Simulation summary

compound & space group & functional & calculated band gap [eV] \\
\hline
PbSnTe₂ & P4/mmm, no. 123 & r2SCAN+rVV10 & 0.13 \\
TiNbO4 & C2/m & r2SCAN+U & 0.80 \\
LaScAu₄Zn₂ & R-3m, no. 166 & r²SCAN & 0.00 \\
Ni₃In₂Te₂ & C2/m, no. 12 & vdW-DF-C09 & 0.00 \\